Computed values

compound; space group; method; remark; result
orthorhombic Zn3Sn2O7; Cmc21, No. 36; r2SCAN meta-GGA; -; "electron density-of-states effective mass 0.21 m_0; N_c at 300 K 2.5e+18 per cm³; E_CB2 − E_CB1 2.73 eV; effective hole mass 2.7 m_0; hole DOS effective mass 4.2 m_0; VB effective density of states at 300 K 2.2e+20 per cm³"
orthorhombic Ru4Co3Au2; Fmm2, No. 42; DFT (PBEsol); not the ground state; "mass per unit volume 13.58 g cm⁻³; average nearest-neighbor distance 2.512 angstrom; cell length a 3.726 angstrom; unit cell dimension b 11.39 angstrom; unit-cell parameter c 11.23 angstrom; average distance from Au to its 12 nearest neighbors 2.722 angstrom"